First-principles data

FeNi$_{3}$ in C2/m, No. 12 by r2SCAN → per-atom electron population of the occupied Fe(3d) states 6.6, occupied Fe 3d band center relative to the Fermi level -3.32 eV, per-atom electron population of the occupied Ni(3d) states 8.8, occupied Ni 3d band center relative to the Fermi level -2.36 eV
UCe₃Li₃Se₈ in R-3m by r2SCAN+rVV10 → per-atom electron population of the occupied Ce(5d) states 1.8, per-atom electron population of the occupied Ce(4f) states 1.2, Ce 4f-band center vs. VBM (occupied states) -0.27 eV, per-atom electron population of the occupied U(6d) states 2.4, per-atom electron population of the occupied U(5f) states 2.9, U 5f-band center vs. VBM (occupied states) -1.08 eV
FeGeS in P2$_{1}$/c, No. 14 by r2SCAN → per-atom electron population of the occupied S(3p) states 4.3, S 3p-band center vs. VBM (occupied states) -4.67 eV
LaRhAgSn2 in P4/nmm by r2SCAN → per-atom electron population of the occupied Ag(4d) states 9.8, occupied Ag 4d band center relative to the Fermi level -4.96 eV, per-atom electron population of the occupied Sn(5s) states 1.4, occupied Sn 5s band center relative to the Fermi level -7.65 eV, per-atom electron population of the occupied Sn(5p) states 2.8, occupied Sn 5p band center relative to the Fermi level -2.65 eV
RhPt3Ge2 in Pmc21 by r2SCAN → per-atom electron population of the occupied Ge(4p) states 2.7, occupied Ge 4p band center relative to the Fermi level -5.12 eV
LaAl$_{2}$Ge$_{2}$ in I4/mmm, No. 139 by r2SCAN → per-atom electron population of the occupied La(5d) states 2.2, occupied La 5d band center relative to the Fermi level -2.90 eV, per-atom electron population of the occupied La(4f) states 0.2, occupied La 4f band center relative to the Fermi level -1.75 eV, per-atom electron population of the occupied Al(3p) states 1.9, occupied Al 3p band center relative to the Fermi level -5.43 eV
RbLi2ScSb2 in P-3m1 by r2SCAN+rVV10 → per-atom electron population of the occupied Rb(4p) states 6.0, Rb 4p-band center vs. VBM (occupied states) -12.11 eV, per-atom electron population of the occupied Sc(3d) states 1.7, Sc 3d-band center vs. VBM (occupied states) -2.01 eV, per-atom electron population of the occupied Sb(5s) states 1.6, Sb 5s-band center vs. VBM (occupied states) -8.98 eV
Sb3O4F in Cc by r2SCAN → per-atom electron population of the occupied F(2p) states 5.6, F 2p-band center vs. VBM (occupied states) -3.73 eV
Mn$_{2}$FeGe$_{5}$ in P$\bar{4}$n2, No. 118 by r2SCAN → per-atom electron population of the occupied Ge(4p) states 2.7, occupied Ge 4p band center relative to the Fermi level -4.35 eV
CsLaVSe$_{4}$ in P2$_{1}$/m, No. 11 by r2SCAN+rVV10 → per-atom electron population of the occupied Cs(5p) states 6.0, Cs 5p-band center vs. VBM (occupied states) -8.82 eV, per-atom electron population of the occupied La(5d) states 1.8, per-atom electron population of the occupied La(4f) states 0.2, La 4f-band center vs. VBM (occupied states) -2.21 eV, per-atom electron population of the occupied V(3d) states 3.7
KLiHg$_{2}$Cl$_{6}$ in R$\bar{3}$, No. 148 by r2SCAN+rVV10 → per-atom electron population of the occupied K(3p) states 6.0, K 3p-band center vs. VBM (occupied states) -11.53 eV, per-atom electron population of the occupied Hg(5d) states 10, Hg 5d-band center vs. VBM (occupied states) -5.03 eV, per-atom electron population of the occupied Cl(3p) states 5.6, Cl 3p-band center vs. VBM (occupied states) -1.51 eV
Ca$_{2}$La$_{3}$Sb$_{3}$ in P6$_{3}$/mcm, No. 193 by r2SCAN+rVV10 → per-atom electron population of the occupied La(5d) states 2.3, occupied La 5d band center relative to the Fermi level -1.89 eV, per-atom electron population of the occupied La(4f) states 0.1, occupied La 4f band center relative to the Fermi level -1.87 eV, per-atom electron population of the occupied Sb(5s) states 1.6, occupied Sb 5s band center relative to the Fermi level -9.56 eV
Ca$_{4}$RhCu in C2/c, No. 15 by r2SCAN → per-atom electron population of the occupied Rh(4d) states 9.0, occupied Rh 4d band center relative to the Fermi level -1.93 eV, per-atom electron population of the occupied Cu(3d) states 9.9, occupied Cu 3d band center relative to the Fermi level -2.87 eV
Mn$_{2}$CrO$_{5}$ in P2/c, No. 13 by r2SCAN+U → per-atom electron population of the occupied Mn(3d) states 4.8, Mn 3d-band center vs. VBM (occupied states) -4.53 eV, per-atom electron population of the occupied Cr(3d) states 4.0, Cr 3d-band center vs. VBM (occupied states) -2.80 eV, per-atom electron population of the occupied O(2p) states 5.0, O 2p-band center vs. VBM (occupied states) -4.12 eV
SrCa$_{3}$Ni in P$\bar{1}$, No. 2 by r2SCAN+rVV10 → per-atom electron population of the occupied Ni(3d) states 9.2, occupied Ni 3d band center relative to the Fermi level -1.51 eV
Ba$_{2}$PtBi$_{6}$ in P$\bar{3}$m1, No. 164 by r2SCAN+rVV10 → per-atom electron population of the occupied Bi(6p) states 3.5, occupied Bi 6p band center relative to the Fermi level -2.67 eV
Y$_{3}$PS$_{6}$ in Cmc2$_{1}$, No. 36 by r2SCAN → per-atom electron population of the occupied Y(4d) states 1.7, per-atom electron population of the occupied P(3p) states 2.8, per-atom electron population of the occupied S(3p) states 4.7, S 3p-band center vs. VBM (occupied states) -2.62 eV
Ba4Al3TiO4(PO4)4F4 in P-1 by r2SCAN → per-atom electron population of the occupied P(3p) states 1.1, occupied P 3p band center relative to the Fermi level -5.25 eV, per-atom electron population of the occupied O(2p) states 5.0, occupied O 2p band center relative to the Fermi level -2.84 eV, per-atom electron population of the occupied F(2p) states 5.7, occupied F 2p band center relative to the Fermi level -3.43 eV
La$_{2}$Fe$_{2}$Ga in Immm, No. 71 by r2SCAN → per-atom electron population of the occupied La(5d) states 2.4, occupied La 5d band center relative to the Fermi level -1.77 eV, per-atom electron population of the occupied La(4f) states 0.2, occupied La 4f band center relative to the Fermi level -1.21 eV, per-atom electron population of the occupied Fe(3d) states 6.6, occupied Fe 3d band center relative to the Fermi level -2.53 eV
NaTlPuF$_{6}$ in P$\bar{3}$1c, No. 163 by r2SCAN+U → per-atom electron population of the occupied Tl(6s) states 1.9, Tl 6s-band center vs. VBM (occupied states) -1.89 eV, per-atom electron population of the occupied Tl(6p) states 0.3, Tl 6p-band center vs. VBM (occupied states) -3.38 eV, per-atom electron population of the occupied Pu(6d) states 1.2, Pu 6d-band center vs. VBM (occupied states) -3.77 eV
BaMg$_{9}$Rh$_{2}$ in I4$_{1}$/amd, No. 141 by r2SCAN → per-atom electron population of the occupied Ba(5p) states 6.0, occupied Ba 5p band center relative to the Fermi level -13.87 eV, per-atom electron population of the occupied Rh(4d) states 9.0, occupied Rh 4d band center relative to the Fermi level -1.99 eV
C$_{14}$H$_{9}$N$_{3}$O$_{3}$ in P2$_{1}$, No. 4 by r2SCAN+rVV10 → per-atom electron population of the occupied C(2p) states 2.7, C 2p-band center vs. VBM (occupied states) -4.80 eV, per-atom electron population of the occupied H(1s) states 0.7, H 1s-band center vs. VBM (occupied states) -5.64 eV, per-atom electron population of the occupied O(2p) states 4.3, O 2p-band center vs. VBM (occupied states) -4.13 eV
Sr$_{6}$BiSe$_{4}$ in Cmcm, No. 63 by r2SCAN+rVV10 → per-atom electron population of the occupied Bi(6s) states 1.8, occupied Bi 6s band center relative to the Fermi level -10.70 eV, per-atom electron population of the occupied Bi(6p) states 4.9, occupied Bi 6p band center relative to the Fermi level -2.16 eV, per-atom electron population of the occupied Se(4p) states 5.4, occupied Se 4p band center relative to the Fermi level -3.99 eV
Ta5B2As in I4/mcm by r2SCAN → per-atom electron population of the occupied Ta(5d) states 4.0, occupied Ta 5d band center relative to the Fermi level -3.00 eV, per-atom electron population of the occupied B(2p) states 2.6, occupied B 2p band center relative to the Fermi level -4.01 eV, per-atom electron population of the occupied As(4s) states 1.4, occupied As 4s band center relative to the Fermi level -13.35 eV
C4H6BF4LiO2 in P212121 by r2SCAN+rVV10 → per-atom electron population of the occupied H(1s) states 0.7, H 1s-band center vs. VBM (occupied states) -4.09 eV, per-atom electron population of the occupied B(2p) states 0.8, B 2p-band center vs. VBM (occupied states) -6.22 eV, per-atom electron population of the occupied C(2p) states 2.7, C 2p-band center vs. VBM (occupied states) -3.77 eV
Th$_{6}$As$_{2}$P$_{3}$S in C2/m, No. 12 by r2SCAN+rVV10 → per-atom electron population of the occupied Th(6d) states 2.7, per-atom electron population of the occupied Th(5f) states 0.6, occupied Th 5f band center relative to the Fermi level -1.98 eV, per-atom electron population of the occupied As(4s) states 1.4, occupied As 4s band center relative to the Fermi level -10.99 eV, per-atom electron population of the occupied As(4p) states 3.6
LaW$_{2}$Ge$_{2}$C in P4/mmm, No. 123 by r2SCAN → per-atom electron population of the occupied La(5d) states 2.1, occupied La 5d band center relative to the Fermi level -3.43 eV, per-atom electron population of the occupied La(4f) states 0.2, occupied La 4f band center relative to the Fermi level -1.69 eV, per-atom electron population of the occupied W(5d) states 4.9, occupied W 5d band center relative to the Fermi level -3.16 eV
Cu$_{3}$Ag$_{3}$Zn$_{2}$ in Amm2, No. 38 by r2SCAN → per-atom electron population of the occupied Cu(3d) states 9.8, occupied Cu 3d band center relative to the Fermi level -2.82 eV, per-atom electron population of the occupied Ag(4d) states 9.9, occupied Ag 4d band center relative to the Fermi level -5.37 eV, per-atom electron population of the occupied Zn(3d) states 10, occupied Zn 3d band center relative to the Fermi level -7.68 eV
Ti$_{5}$In$_{2}$Ga in I4/mmm, No. 139 by r2SCAN → per-atom electron population of the occupied Ga(4s) states 1.2, occupied Ga 4s band center relative to the Fermi level -6.92 eV, per-atom electron population of the occupied Ga(4p) states 2.7, occupied Ga 4p band center relative to the Fermi level -2.51 eV
Mg3Zr5 in Pmm2 by r2SCAN → per-atom electron population of the occupied Zr(4d) states 3.2, occupied Zr 4d band center relative to the Fermi level -1.42 eV
Cs$_{2}$K$_{3}$TlF$_{6}$ in C2/m, No. 12 by r2SCAN → per-atom electron population of the occupied Cs(5p) states 5.9, Cs 5p-band center vs. VBM (occupied states) -6.19 eV, per-atom electron population of the occupied K(3p) states 6.0, K 3p-band center vs. VBM (occupied states) -10.92 eV, per-atom electron population of the occupied Tl(6s) states 1.8, Tl 6s-band center vs. VBM (occupied states) -2.58 eV
Na$_{2}$Cu$_{2}$TiTe$_{4}$ in C2/m, No. 12 by r2SCAN+rVV10 → per-atom electron population of the occupied Cu(3d) states 9.8, occupied Cu 3d band center relative to the Fermi level -2.79 eV, per-atom electron population of the occupied Ti(3d) states 2.7, occupied Ti 3d band center relative to the Fermi level -2.49 eV, per-atom electron population of the occupied Te(5s) states 1.8, occupied Te 5s band center relative to the Fermi level -11.60 eV